DFT results

## La₂Co₂Br (P6̄m2, no. 187)
r2SCAN results
cell volume: 124.4 Å³
number of formula units Z: 1

## Rb2TiH5 (P4/mmm)
r2SCAN results
unit cell volume (Z = 1): 157.0 Å³